crystal, symmetry, functional, result
VCrPt6, No. 187, r2SCAN, smallest platinum–platinum separation d_min 2.72 Å; shortest Cr–Pt bond length 2.75 Å; shortest V–Pt bond length 2.75 Å
Sr2NiCuSb2, No. 187, r2SCAN+rVV10, shortest Cu–Sb bond length 2.53 Å; shortest Ni–Sb bond length 2.53 Å; shortest Sr–Ni bond length 3.39 Å
V2Ni3Pt4, No. 12, r2SCAN, shortest V–Ni bond length 2.50 Å; shortest Ni–Pt bond length 2.56 Å
TiMnSb, No. 62, r2SCAN, shortest Mn–Sb bond length 2.66 Å; shortest Ti–Sb bond length 2.86 Å
Sc12Cu5In, Immm, r2SCAN, smallest copper–copper separation d_min 2.40 Å; shortest Sc–Cu bond length 2.55 Å; shortest Sc–In bond length 3.10 Å
C15H13N3O5, No. 2, r2SCAN+rVV10, shortest H–O bond length 0.99 Å; shortest H–N bond length 1.02 Å; shortest C–H bond length 1.08 Å; shortest O–N bond length 1.23 Å; shortest C–O bond length 1.25 Å; shortest C–N bond length 1.29 Å
YSc5Pd6, No. 65, r2SCAN, shortest Sc–Pd bond length 2.81 Å; shortest Y–Pd bond length 2.94 Å
Li4Pu3HfS8, No. 166, r2SCAN, shortest Hf–S bond length 2.59 Å; shortest Li–S bond length 2.69 Å; shortest Pu–S bond length 2.78 Å
SmNi2Sb2, No. 129, r2SCAN, shortest Ni–Sb bond length 2.48 Å; shortest Sm–Ni bond length 3.23 Å
CaLaN, P3m1, r2SCAN+rVV10, shortest La–N bond length 2.46 Å; shortest Ca–N bond length 2.55 Å
RbPbInCl4, I4mm, r2SCAN+rVV10, shortest In–Cl bond length 2.65 Å; shortest Pb–Cl bond length 2.73 Å; shortest Rb–Cl bond length 3.15 Å
RbLi2Au2Sb2, R-3m, r2SCAN+rVV10, shortest Au–Sb bond length 2.71 Å; shortest Li–Au bond length 2.77 Å; shortest Rb–Sb bond length 3.71 Å
Ag2AuZn3, No. 69, r2SCAN, smallest zinc–zinc separation d_min 2.53 Å; shortest Au–Zn bond length 2.56 Å; smallest silver–silver separation d_min 2.73 Å
Cu2CoGeSe4, I-42m, r2SCAN, shortest Cu–Se bond length 2.39 Å; shortest Co–Se bond length 2.42 Å; shortest Ge–Se bond length 2.42 Å
CuMnSe2, No. 115, r2SCAN, shortest Cu–Se bond length 2.39 Å; shortest Mn–Se bond length 2.48 Å
Cr2FeN, No. 63, r2SCAN, shortest Cr–N bond length 1.97 Å; shortest Cr–Fe bond length 2.59 Å